Compound, Space group, Case, Method, Result
triclinic AgTa2F12, P-1, -, r2SCAN+rVV10 and HSE06, electronic contribution to the dielectric constant 2.36; ε_ion 3.52; optical index n 1.54; birefringence Δn 0.084; below-gap reflectance 0.045; αe 15.6 Å³ per formula unit
YCuSeS, P3m1, -, r²SCAN, static εr 14.5
triclinic ZnInGaTe2Se2, P1, p-type transport, HSE06 + SOC, Seebeck coefficient S at room temperature and doping concentration 1e+18 cm⁻³ 442 uV/K; Seebeck coefficient S at room temperature and doping concentration 1e+19 cm⁻³ 254 uV/K; Seebeck coefficient S at room temperature and doping concentration 1e+20 cm⁻³ 117 uV/K; Seebeck coefficient S at room temperature and doping concentration 1e+21 cm⁻³ 48 uV/K
monoclinic Y3Pd7, C2/m, -, r²SCAN, E_f -0.88 eV atom⁻¹